First-principles data

We ran r2SCAN+U shifted to the HSE06 gap on Fe6Ti4O15 [P-1] and found that its computed onset above band gap is 0.04 eV, its onset of direct absorption at 10 per μm is 3.19 eV, its direct absorption at 589 nm is 1.5 per μm and its efficiency of an ideal solar cell 0.5 μm thick by direct absorption is 30.1 %.
When V(Mg)[0] in Cu₅Mg₈Y₅ [Pmma] (Wyckoff 2f, x = 0.25, y = 0.5, z = 0.54, magnesium-rich growth conditions) is calculated with r2SCAN (remark: ends as Cu on Mg's site beside a vacancy of Cu), the unrelaxed formation energy is 1.69 eV and the change of net moment is 0.0 μB.
We ran HISS on TaSi₂ [Fddd] and found that its lowest optical phonon at the zone centre (negative if imaginary) is 160.2 cm⁻¹.
When Pr on Mg's site in Mg(NH3)2Cl2 [C2/m] (in equilibrium with the phases into which the crystal would decompose) is calculated with r2SCAN+rVV10 with HSE06 band edges (remark: The perfect crystal gains by a distortion that a defect or a carrier set off in another calculation, so it is probably unstable at 0 K, and these numbers are for the undistorted form), the formation energy with Fermi level in mid gap is 0.93 eV.